Computed values

Crystal	Symmetry	Functional	Energy spacing of the two uppermost valence bands [eV]
SrPb2MgCl8	P2/m	r²SCAN+rVV10	0.13
Ag2CdSBr2	Cmc2_1	r²SCAN+rVV10	0.14
Ca3SiO	Imma	r²SCAN	0.00
Bi6SnTe10	R-3m	r²SCAN+rVV10	0.04